First-principles data

Calculations on Li2CrTiO4 [Imma] with r²SCAN yield a volume of the conventional unit cell (32 atoms) of 283.2 Å³.
With PET-OMAD-S (machine-learned potential), we obtain for YZnCa2 [P4mm, tetragonal] a unit-cell volume (4 atoms) of 120.5 Å³ and a volume per atom of 30.13 Å³.
With HSE12+SOC, we obtain for AlMoV2 [Ama2, orthorhombic] a unit cell volume (16 atoms) of 222.3 Å³.
With PET-OMat-S (machine-learned potential), we obtain for In3Zr5 [Cmmm, orthorhombic] a conventional cell volume of 359.3 Å³ and a number of formula units Z of 2.
Calculations on V3KF10 [P6_3mc, hexagonal] with PBE+U yield a volume of the unit cell (Z = 2) of 464.5 Å³.
With PBEsol+D3(BJ), we obtain for ordered GaP0.5Sb0.5 [P-4m2, tetragonal] a unit-cell volume of 94.66 Å³, a number of atoms in the cell of 4 and a volume per atom of 23.67 Å³.
With PBEsol, we obtain for ordered IrNiGe0.75Si1.25 [Pm, monoclinic] a cell volume (16 atoms) of 216.8 Å³ and a volume per atom of 13.55 Å³.
Calculations on Hf5ZrZn2P2 [Cm] with PET-OMAD-S (machine-learned potential) yield a cell volume of 376.0 Å³ and a number of formula units Z of 2.
Calculations on InCdLiI3Br [Pnma, orthorhombic] with r²SCAN yield a unit cell volume of 946.1 Å³ and a number of formula units Z of 4.
Calculations on CuRu6Ta5 [Immm, orthorhombic] with PET-OMat-S (machine-learned potential) yield a cell volume V of 371.7 Å³ and a number of atoms in the cell of 24.
Calculations on HgCu2Y2 [Cmmm, orthorhombic] with r²SCAN yield a unit-cell volume of 208.8 Å³, a number of atoms in the cell of 10 and a volume per atom of 20.88 Å³.
With HSEsol, we obtain for Ba2Au2In [Immm] a unit cell volume (10 atoms) of 296.9 Å³.
With PBEsol, we obtain for Ti2ZnGa3 [R-3m] a unit-cell volume (hexagonal axes, 18 atoms) of 267.2 Å³.
Calculations on AgMg12Sc3 [P4/mmm, tetragonal] with r²SCAN yield a unit cell volume of 354.4 Å³ and a number of atoms in the cell of 16.
With rSCAN, we obtain for WHfN2 [P-6m2, hexagonal] a unit cell volume (4 atoms) of 43.14 Å³ and a volume per atom of 10.79 Å³.
Calculations on CuAu-type copper indium diselenide with PBEsol yield a volume of the conventional unit cell (4 atoms) of 96.31 Å³ and a volume per atom of 24.08 Å³.
Calculations on ThY2GeON4 [I4/mcm, tetragonal] with r²SCAN yield a cell volume (Z = 4) of 462.6 Å³.
Calculations on KCsGeCl6 [F-43m, cubic] with LDA+SOC yield a volume of the conventional unit cell of 903.7 Å³, a number of atoms in the cell of 36 and a volume per atom of 25.10 Å³.
With MACE-MPA-0 (machine-learned potential), we obtain for Ag2Y [I4/mmm, tetragonal] a volume of the conventional unit cell of 130.8 Å³ and a number of atoms in the cell of 6.
With r²SCAN, we obtain for Mo2RuNi [P4/mmm] a unit cell volume (Z = 1) of 55.02 Å³ and a volume per atom of 13.76 Å³.
Calculations on PtCo [Pnma, orthorhombic] with HSE06 yield a volume of the unit cell of 113.4 Å³ and a number of atoms in the cell of 8.
Calculations on GaCo4Fe3 [Im-3m, cubic] with r²SCAN yield a unit cell volume (16 atoms) of 183.5 Å³.
Calculations on TiGa2O2 [Pmma, orthorhombic] with r²SCAN yield a cell volume V (Z = 4) of 288.6 Å³.
Calculations on indium monotelluride-II with r²SCAN+SOC yield a unit cell volume (8 atoms) of 242.2 Å³.